Computed values

Task: estimate the r²SCAN+U+rVV10 result for AgVCl5 (C2/c).
Answer: 4d-projected electron count per Ag site in the occupied bands 9.8, centre of gravity of the occupied Ag 4d states with respect to the top of the valence band -2.35 eV, 3d-projected electron count per V site in the occupied bands 3.4, centre of gravity of the occupied V 3d states with respect to the top of the valence band -3.34 eV, 3p-projected electron count per Cl site in the occupied bands 5.4 and centre of gravity of the occupied Cl 3p states with respect to the top of the valence band -3.09 eV

Task: estimate the r²SCAN+rVV10 result for cubic InP(111)B on rhombohedral Bi$_2$GeTe$_4$(0001).
Answer: work per unit area to separate the interface into two free surfaces 0.245 J/m2, minimum interfacial distance 2.87 Å and interface dipole 0.609 eV

Task: estimate the r²SCAN result for Ba2Sr6IrPt (Fm-3m).
Answer: plasma frequency 2.58 eV, square root of the mean-square Fermi velocity 3.71 ×10⁵ m/s and product of electrical resistivity ρ and carrier mean free path λ 28.9 ×10⁻¹⁶ Ω m²

Task: estimate the r²SCAN+SOC result for NaMnBi (P4/nmm).
Answer: magnetic anisotropy energy density 4.24 MJ/m³ and MCA energy 2.0 meV per magnetic atom